First-principles data

TaHfCa2N4 in P2/m, no. 10; r²SCAN; real relative permittivity (n² − k²) at 633 nm: 2.9; imaginary part of the dielectric constant at a wavelength of 633 nm: 0.84
Ga6Ta10C in P-31m, no. 162; r²SCAN; real relative permittivity (n² − k²) at 633 nm: 11; imaginary part of the dielectric constant at a wavelength of 633 nm: 25
AlScSi in Cmcm, no. 63; r²SCAN; real relative permittivity (n² − k²) at 633 nm: 4.1; imaginary part of the dielectric constant at a wavelength of 633 nm: 25
In4ScY3 in P4/mmm, no. 123; r²SCAN; real relative permittivity (n² − k²) at 633 nm: -2.7; imaginary part of the dielectric constant at a wavelength of 633 nm: 24
La5PS4 in I4/mmm, no. 139; r²SCAN+rVV10; real relative permittivity (n² − k²) at 633 nm: -0.27; imaginary part of the dielectric constant at a wavelength of 633 nm: 2.3
Rh2RuCo in P4/mmm, no. 123; r²SCAN; real relative permittivity (n² − k²) at 633 nm: -28; imaginary part of the dielectric constant at a wavelength of 633 nm: 37
Bi5Se5S2 in C2/m, no. 12; r²SCAN+rVV10; real relative permittivity (n² − k²) at 633 nm: 20; imaginary part of the dielectric constant at a wavelength of 633 nm: 13
Y5LaTe6 in C2/m, no. 12; r²SCAN+rVV10; real relative permittivity (n² − k²) at 633 nm: -1.9; imaginary part of the dielectric constant at a wavelength of 633 nm: 3.3
Ca2GaGeAs in P21/m; r²SCAN+rVV10; real relative permittivity (n² − k²) at 633 nm: 10; imaginary part of the dielectric constant at a wavelength of 633 nm: 14
UGeSe in I4/mmm, no. 139; r²SCAN; real relative permittivity (n² − k²) at 633 nm: 3.8; imaginary part of the dielectric constant at a wavelength of 633 nm: 12
NiSr2Si2 in C2/m, no. 12; r²SCAN; real relative permittivity (n² − k²) at 633 nm: 1.6; imaginary part of the dielectric constant at a wavelength of 633 nm: 10
In2Au4La in I4/mmm, no. 139; r²SCAN; real relative permittivity (n² − k²) at 633 nm: -11; imaginary part of the dielectric constant at a wavelength of 633 nm: 29
Rh6SrSiP3 in P-6m2, no. 187; r²SCAN; real relative permittivity (n² − k²) at 633 nm: 4.9; imaginary part of the dielectric constant at a wavelength of 633 nm: 22
NbCaGe in P4/nmm, no. 129; r²SCAN; real relative permittivity (n² − k²) at 633 nm: 12; imaginary part of the dielectric constant at a wavelength of 633 nm: 18
Ni12Sr2P7 in P-6, no. 174; r²SCAN; real relative permittivity (n² − k²) at 633 nm: -4.2; imaginary part of the dielectric constant at a wavelength of 633 nm: 16
Al5Zn in Cm, no. 8; r²SCAN; real relative permittivity (n² − k²) at 633 nm: -61; imaginary part of the dielectric constant at a wavelength of 633 nm: 17
Fe2Bi2O7 in Fd-3m, no. 227; r²SCAN+U; real relative permittivity (n² − k²) at 633 nm: 8.6; imaginary part of the dielectric constant at a wavelength of 633 nm: 3.7
Mo3Hf2Si in P63/mmc, no. 194; r²SCAN; real relative permittivity (n² − k²) at 633 nm: 0.94; imaginary part of the dielectric constant at a wavelength of 633 nm: 29
CrB-type CoTh; r²SCAN; real relative permittivity (n² − k²) at 633 nm: -0.76; imaginary part of the dielectric constant at a wavelength of 633 nm: 32
Y2NiSi in Amm2; r²SCAN; real relative permittivity (n² − k²) at 633 nm: -1.1; imaginary part of the dielectric constant at a wavelength of 633 nm: 18
CaCuAl3 in I4mm; r²SCAN; real relative permittivity (n² − k²) at 633 nm: 2.0; imaginary part of the dielectric constant at a wavelength of 633 nm: 24
RhWTaTi in P4mm, no. 99; r²SCAN; real relative permittivity (n² − k²) at 633 nm: -8.9; imaginary part of the dielectric constant at a wavelength of 633 nm: 36
Ti2TaNb2B6 in Cmmm; r²SCAN; real relative permittivity (n² − k²) at 633 nm: 3.2; imaginary part of the dielectric constant at a wavelength of 633 nm: 19
Ti5Te in P-62m; r²SCAN; real relative permittivity (n² − k²) at 633 nm: -0.92; imaginary part of the dielectric constant at a wavelength of 633 nm: 34